r2SCAN+rVV10 run on LiLaSb (space group P-6m2) finished: net moment = 0.9 μB per formula unit
mBEEF run on Ir3MnSc2 (space group P-3m1, #164) (remark: another spin order may be lower) finished: net moment = 4.44 μB per formula unit
r2SCAN run on ScCuBa2O4 (space group P4/mmm, #123) finished: net moment = 0.00 μB per formula unit
r2SCANh run on LiZnAlAs2 (space group Fdd2) finished: net moment = 0.00 μB per formula unit
r2SCAN+rVV10 run on potassium hexachloroniobate(V) (KNbCl6) (space group I-4, #82) finished: net moment = 0.00 μB per formula unit
r2SCAN+rVV10 run on Tl3Ag3P2 (space group R-3m, #166) finished: net moment = 0.00 μB per formula unit
r2SCAN run on Ta2V3CoOs2 (space group Pm) finished: net moment = 0.00 μB per formula unit
HSE06 run on AlGa2N3 (space group Imm2, #44) finished: net moment = 0.00 μB per formula unit
LDA run on GaVCSn (space group P3m1, #156) finished: net moment = 0.23 μB per formula unit
r2SCAN run on Y3Ni7Ge4 (space group C2/m) finished: net moment = 0.00 μB per formula unit
HSE06+D3 run on ZrSe2 (space group P-3m1) finished: net moment = 0.00 μB per formula unit
PBE run on BaB2O2F4 (space group C2) finished: net moment = 0.00 μB per formula unit
PBEsol run on Co2TiSc (space group Fm-3m, #225) (remark: doubtful) finished: net moment = 0.54 μB per formula unit
r2SCAN run on TlKCl4 (space group I41/a, #88) finished: net moment = 0.00 μB per formula unit
r2SCAN+rVV10 run on NpY2Cs3S6 (space group C2/m, #12) finished: net moment = 0.00 μB per formula unit
r2SCAN+rVV10 run on GeSb2S4 (space group R-3m, #166) finished: net moment = 0.00 μB per formula unit